Calculated properties

rhombohedral YCsTe2 (R-3m) by PBEsol => atomic volume 37.7 Å3/atom
tetragonal RbAlF4 (rubidium tetrafluoroaluminate) (I4/mcm) by r2SCAN+rVV10 => magnetization M 0.00 Bohr magnetons per atom